SrLaAl3O7 (space group Cmm2) was studied in r²SCAN, where its bulk over shear modulus equals 2.02, its longitudinal sound speed equals 6.79 km/s, its transverse sound speed equals 3.71 km/s, its mean sound speed equals 4.14 km/s, its Debye temperature equals 516 K and its minimum lattice thermal conductivity equals 1.4 W/(m K).
NdAlH6 (space group R-3m) was studied in r²SCAN, where its bulk over shear modulus equals 1.38, its longitudinal sound speed equals 6.05 km/s, its transverse sound speed equals 3.67 km/s, its mean sound speed equals 4.06 km/s, its Debye temperature equals 576 K and its minimum lattice thermal conductivity equals 1.7 W/(m K).
CaCu4Ag8 (space group I4/mmm) was studied in r²SCAN (remark: metallic, and in good metals electrons carry most of the heat), where its bulk over shear modulus equals 3.25, its longitudinal sound speed equals 4.01 km/s, its transverse sound speed equals 1.87 km/s, its mean sound speed equals 2.11 km/s, its Debye temperature equals 246 K and its minimum lattice thermal conductivity equals 0.66 W/(m K).
Within r²SCAN, Sc2SnAs (space group Cmcm) (remark: metallic, and in good metals electrons carry most of the heat) is found to have a bulk over shear modulus of 1.73, a longitudinal sound speed of 5.21 km/s, a transverse sound speed of 2.98 km/s, a mean sound speed of 3.31 km/s, a Debye temperature of 350 K and a minimum lattice thermal conductivity of 0.78 W/(m K).
Within r²SCAN, ScNbIr2Bi2 (space group Pmn21) is found to have a bulk over shear modulus of 2.41, a longitudinal sound speed of 4.26 km/s, a transverse sound speed of 2.20 km/s, a mean sound speed of 2.46 km/s, a Debye temperature of 264 K and a minimum lattice thermal conductivity of 0.62 W/(m K).
Sr2RhZn3Ge4 (space group P-4m2) was studied in r²SCAN (remark: metallic, and in good metals electrons carry most of the heat), where its bulk over shear modulus equals 2.49, its longitudinal sound speed equals 4.15 km/s, its transverse sound speed equals 2.13 km/s, its mean sound speed equals 2.38 km/s, its Debye temperature equals 262 K and its minimum lattice thermal conductivity equals 0.64 W/(m K).
HfZrZnAl (space group I-4m2) was studied in r²SCAN (remark: metallic, and in good metals electrons carry most of the heat), where its bulk over shear modulus equals 2.57, its longitudinal sound speed equals 4.56 km/s, its transverse sound speed equals 2.31 km/s, its mean sound speed equals 2.59 km/s, its Debye temperature equals 292 K and its minimum lattice thermal conductivity equals 0.73 W/(m K).
CsSmS2 (space group P63/mmc) was studied in r²SCAN+rVV10, where its bulk over shear modulus equals 1.72, its longitudinal sound speed equals 4.09 km/s, its transverse sound speed equals 2.34 km/s, its mean sound speed equals 2.60 km/s, its Debye temperature equals 250 K and its minimum lattice thermal conductivity equals 0.51 W/(m K).